Crystal & Symmetry & System & Method & Calculated absorption onset relative to the band gap with spin–orbit coupling [eV] & n(589 nm) with SOC & Birefringence at 589 nm with SOC \\
\hline
Ba₃SiO₅ (tribarium silicate) & I4/mcm & gap: HSE06, wavelength: 589, thickness: 500 & an independent-particle absorption spectrum with spin-orbit coupling (r2SCAN, with HSE06's shift) & 0.54 & 1.87 & 0.010 \\